1. Fe3NbNi12 [No. 123]: DFT (r2SCAN) cell volume V 178.7 Å³, number of formula units Z 1